DFT results

Calculations on Mg2PdO4 [Imma] (at 600 K) with r2SCAN meta-GGA yield a lattice thermal conductivity within one 100 nm grain (a) of 8.3 W/(m K), a lattice thermal conductivity within one 100 nm grain (b) of 14 W/(m K) and a lattice thermal conductivity within one 100 nm grain (c) of 7.4 W/(m K). Calculations on CaLiN [Pnma] (at 600 K) with r2SCAN meta-GGA yield a lattice thermal conductivity within one 100 nm grain (a) of 3.3 W/(m K), a lattice thermal conductivity within one 100 nm grain (b) of 5.1 W/(m K) and a lattice thermal conductivity within one 100 nm grain (c) of 2.9 W/(m K).